Computed values

* C26H28O2S4 in P-1, #2: r²SCAN+rVV10 B/G 2.13, v_l 3.82 km s⁻¹, speed of sound (transverse waves) 2.05 km s⁻¹, v_m 2.29 km s⁻¹, Θ_D 324 K, minimum lattice thermal conductivity κ_min 0.99 W/mK